DFT results

Compound  Space group  Theory  Volume of the unit cell (12 atoms) [Å³]
AsSe2  C2/m  r2SCAN+rVV10  306.8